Calculated properties

compound, symmetry, functional, S_vib at 50 K [J/(mol K)], S_vib at 100 K [J/(mol K)], S_vib at 200 K [J/(mol K)], S_vib at 298 K [J/(mol K)], S_vib at 600 K [J/(mol K)], S_vib at 1000 K [J/(mol K)], measured
FSe2, "P1, triclinic", r2SCAN+rVV10, 20.4, 45.9, 84.3, 110.7, 160.8, 198.3, -
LiSr3SbO6, R-3c, r2SCAN, 18, 70, 175, 258, 430, 565, -
Co5Sb5V4, "I-4, tetragonal", r2SCAN, 25, 104, 266, 388, 619, 795, -
BaCl4Zn, "Pbcn, orthorhombic", r2SCAN+rVV10, 40.2, 97.8, 181.2, 236.4, 338.4, 414.0, -
AuF6Zn, "P21/c, monoclinic", r2SCAN, 21.6, 66.4, 149.6, 212.8, 340.8, 440.0, -
AgGe2Na5S7, "C2/c, monoclinic", r2SCAN, 69, 189, 381, 513, 764, 951, -
RbCON4H, "P-1, triclinic", r2SCAN, 27.2, 64.0, 115.2, 152.8, 240.0, 322.4, -
CsS2Sm, "R-3m, rhombohedral", r2SCAN+rVV10, 23.6, 60.0, 115.2, 152.0, 220.0, 270.4, -
BeCdO2, "I-42d, tetragonal", r2SCAN, 7.2, 20.4, 46.8, 70.8, 127.6, 175.2, -
Bi2PbPo2S2, "R-3m, rhombohedral", r2SCAN+rVV10, 75.6, 162.4, 271.6, 338.8, 459.9, 548.8, -
sodalite-type Al3BrGe3Li4O12, -, r2SCAN, 30, 99, 258, 400, 724, 998, -
CuMnO6Te, "P42nm, tetragonal", r2SCAN+U, 5.4, 27.9, 90.9, 150.3, 283.5, 392.4, -
As3CsO8, "C2/c, monoclinic", r2SCAN, 28, 71, 154, 228, 398, 541, -
LaO6SbTi, "P312, trigonal", r2SCAN, 14.4, 47.7, 117.0, 177.3, 311.4, 420.3, -
ordered Sr0.2Ca0.8Te, "I4/mmm, tetragonal", r2SCAN+rVV10, 12.0, 33.4, 63.4, 82.4, 116.8, 142.2, -
Nd(ClO4)3, P63/m, r2SCAN, 38, 109, 224, 317, 525, 709, -
CuO9S3, "Cc, monoclinic", r2SCAN, 31, 91, 190, 268, 441, 590, -
BLa3N2O3, "Pnma, orthorhombic", r2SCAN, 15.3, 56.7, 136.8, 200.7, 333.0, 441.9, -
lanthanum beryllate (La2Be2O5), "C2/c, monoclinic", r2SCAN, 12.6, 44.1, 108.0, 164.7, 293.4, 401.4, -
C2H5Cl3O, Pca21, r2SCAN+rVV10, 43, 92, 163, 212, 324, 428, -
bixbyite dysprosium oxide (Dy2O3), -, r2SCAN, 8.5, 29.5, 74.0, 111.0, 189.0, 250.5, standard entropy = 150 J/(mol K) (α cubic)
BiCaO6Ru, "P-31c, trigonal", r2SCAN, 15.3, 47.7, 119.7, 182.7, 318.6, 428.4, -
Li2O4Rb2Si, "P-1, triclinic", r2SCAN, 24.3, 65.7, 139.5, 198.9, 330.3, 438.3, -
HgMgP4Si2, "I-4, tetragonal", r2SCAN, 24.8, 64.0, 140.8, 202.4, 329.6, 428.8, -